Computed values

compound; space group; theory; net magnetic moment [μB per formula unit]
YBiO2Se; Cmcm; DFT-r2SCAN; 0.00
AsNb3Se3; P63/m; r²SCAN+rVV10; 0.00
FePt2Zn; I4/mmm; DFT-r2SCAN; 4.0
silicon diiodide; Pnma; r²SCAN+rVV10; 0.00